Calculations on Ag2Pt3Ba (space group P6/mmm, hexagonal) with r2SCAN yield a perceptual lightness L* of 80, an a* value of 0.00, a CIELAB b* of 3 and a chroma in the CIE L*a*b* colour space of 3.

With HSE06 with spin–orbit coupling, we obtain for the Si0.71875Ge0.28125/Si0.5Ge0.5 heterojunction, (001) orientation, at the in-plane lattice constant of Si0.5Ge0.5 a conduction band offset of the second layer with respect to the first layer of 0.213 eV, a valence band offset of the first layer with respect to the second layer of -0.128 eV, a computed band gap of the first layer of 0.883 eV and a computed band gap of the second layer of 0.968 eV.